| Crystal | Symmetry | Case | Theory | Defect formation energy [eV] |
|---|---|---|---|---|
| Ag5 Ba6 Ga1 | C2/m, monoclinic | neutral silver monovacancy (site 3 of 3), 24-atom cell, from the pure elements | PET-OMat-S (machine-learned potential) | 0.5 |
| ScPt2In | Fm-3m | neutral Pt vacancy, Pt-rich | r²SCAN | 1.0 |